Simulation summary

We ran DFT (r2SCAN) on ScMgRuCu (F-43m) and found that its ε″ (interband, 0.5 eV) is 203, its ε″ (interband, 0.75 eV) is 87, its ε″ (interband, 1 eV) is 44, its ε″ (interband, 1.25 eV) is 27, its ε″ (interband, 1.5 eV) is 18 and its ε″ (interband, 2 eV) is 15.

When MgZrMn4 (F-43m) is calculated with DFT (r2SCAN), the ε″ (interband, 3 eV) is 13 and the ε″ (interband, 5 eV) is 6.8.